Simulation summary

r2SCAN+rVV10 predicts that NaRuH2Cl8 in C2/m has a shear modulus of 7.0 GPa, a Young's modulus of 17.6 GPa, a Poisson ratio of 0.26, a density of 2.54 g/cm³, a hydrostatic bulk modulus of 11.8 GPa and a universal anisotropy index of 1.3. r2SCAN gives TaFeGe in Pnma a percent change of axes for 1 percent of volume (a) of 0.32, a percent change of axes for 1 percent of volume (b) of 0.29 and a percent change of axes for 1 percent of volume (c) of 0.39. vdW-DF3-opt1 gives Ba2Al2Se5 in P-3m1, trigonal an elastic constant C33 of 86.48 GPa, an elastic constant C44 of 26.41 GPa and a Poisson's ratio (Hill average) of 0.391. r2SCAN+rVV10 gives Zr3Zn5 in Cmcm a volume of 17.2 Å³/atom.